C6H3Cl2OTl in P2_1/c, #14
functional: r2SCAN+rVV10
unit-cell volume: 728.5 Å³
number of formula units Z: 4
volume per atom: 14.01 Å³

HgZnSe2 in R3m, #160
functional: r2SCAN0
unit-cell volume (hexagonal axes): 616.3 Å³
number of formula units Z: 6
volume per atom: 25.68 Å³

TaWGe2Si2 in C2/m, #12
functional: GGA-PBE
unit-cell volume (12 atoms): 180.6 Å³

Au5In in R32, #155
functional: r²SCAN
unit-cell volume (hexagonal axes): 325.4 Å³
number of formula units Z: 3

InGaS2Se in Cmc2_1, #36
functional: DFT-LDA
unit-cell volume (Z = 4): 449.7 Å³
volume per atom: 22.48 Å³

Cs4Pb2Cl4I3Br in Amm2
functional: r²SCAN
unit-cell volume: 1226 Å³
number of formula units Z: 2
volume per atom: 43.77 Å³

PtRuP8F24 in P-42m, #111
functional: HSE06+D3
unit-cell volume (34 atoms): 571.2 Å³
volume per atom: 16.80 Å³

Hf2S (dihafnium sulfide) in P6_3/mmc, #194
functional: r²SCAN
unit-cell volume: 116.3 Å³
number of atoms in the cell: 6
volume per atom: 19.38 Å³